Calculated properties

[r2SCAN] Al2Cu2La (#139): average Bader volume per La atom = 22.5 Å3, average Bader volume per Cu atom = 21.5 Å3, average Bader volume per Al atom = 14.7 Å3
[r2SCAN+U] Cu2Ge(PO4)2(OH)2·4H2O (#14): average Bader volume per Cu atom = 9.5 Å3, average Bader volume per Ge atom = 5.9 Å3, average Bader volume per H atom = 2.0 Å3, average Bader volume per P atom = 2.8 Å3, average Bader volume per O atom = 15.2 Å3
[r2SCAN+rVV10] SnAlSr2Se5 (#36): average Bader volume per Sr atom = 19.3 Å3, average Bader volume per Al atom = 6.2 Å3, average Bader volume per Sn atom = 20.6 Å3, average Bader volume per Se atom = 34.7 Å3
[r2SCAN+rVV10] C5H4O3 (#14): average Bader volume per C atom = 9.4 Å3, average Bader volume per H atom = 4.6 Å3, average Bader volume per O atom = 15.9 Å3
[r2SCAN] ZnSrPH (#129): average Bader volume per Sr atom = 18.6 Å3, average Bader volume per Zn atom = 13.3 Å3, average Bader volume per P atom = 27.7 Å3, average Bader volume per H atom = 11.9 Å3
[r2SCAN] Co2ZrY2 (#127): average Bader volume per Y atom = 17.0 Å3, average Bader volume per Zr atom = 22.8 Å3, average Bader volume per Co atom = 23.1 Å3
[r2SCAN] La5Y2In (Fmm2): average Bader volume per La atom = 34.4 Å3, average Bader volume per Y atom = 28.3 Å3, average Bader volume per In atom = 41.4 Å3
[r2SCAN] Sn3GaPt4Sr2 (#115): average Bader volume per Sr atom = 18.9 Å3, average Bader volume per Pt atom = 26.9 Å3, average Bader volume per Ga atom = 16.6 Å3, average Bader volume per Sn atom = 20.7 Å3
[r2SCAN] SnPd2Zr2 (#127): average Bader volume per Zr atom = 14.3 Å3, average Bader volume per Pd atom = 21.6 Å3, average Bader volume per Sn atom = 24.8 Å3
[r2SCAN] NiTiAs2 (#62): average Bader volume per Ti atom = 10.0 Å3, average Bader volume per Ni atom = 12.0 Å3, average Bader volume per As atom = 19.1 Å3
[r2SCAN] Zn6Au4Ba (#187): average Bader volume per Ba atom = 24.7 Å3, average Bader volume per Au atom = 23.8 Å3, average Bader volume per Zn atom = 14.3 Å3
[r2SCAN+rVV10] LiPtI4 (P21/c): average Bader volume per Li atom = 3.9 Å3, average Bader volume per Pt atom = 19.9 Å3, average Bader volume per I atom = 40.9 Å3
[r2SCAN+rVV10] C3H5N4NaO6 (P21/c): average Bader volume per Na atom = 8.2 Å3, average Bader volume per C atom = 9.6 Å3, average Bader volume per O atom = 15.0 Å3, average Bader volume per N atom = 9.4 Å3, average Bader volume per H atom = 3.9 Å3
[r2SCAN] AuPd3Ca2 (#166): average Bader volume per Ca atom = 13.8 Å3, average Bader volume per Pd atom = 21.6 Å3, average Bader volume per Au atom = 23.8 Å3
[r2SCAN] Zn13Rh (#12): average Bader volume per Rh atom = 17.1 Å3, average Bader volume per Zn atom = 14.0 Å3
[r2SCAN+rVV10] DyCsGeI6 (#149): average Bader volume per Cs atom = 40.9 Å3, average Bader volume per Dy atom = 17.3 Å3, average Bader volume per Ge atom = 19.1 Å3, average Bader volume per I atom = 52.4 Å3